First-principles data

crystal  space group  theory  calculated bandgap energy [eV]
trigonal GaZrTaO6  P321  DFT-HSE06  5.30
cubic CmTc2O8  Fm-3m  DFT-HSE06  0.00